Simulation summary

DFT-r2SCAN gives CaCuZn3 [Cmcm] a L* of 93, a CIELAB a* of -2, a CIELAB yellow-blue coordinate b* of 3 and a C* (CIELAB color) of 4.
DFT-r2SCAN gives TiNb3N4 [Pm-3m] a density of 7.60 g/cc, a formation energy with respect to competing phases of 178 meV/atom, a cohesive energy per atom of 6.70 eV atom⁻¹ and a DOS at EF of 0.46 per eV per atom.